We ran G₀W₀@r2SCAN on tetragonal Sr3Al2O6 (tristrontium aluminate) in I4/mmm, No. 139 and found that its calculated E_g,dir − E_g (G0W0, no excitonic effects) is 0.20 eV.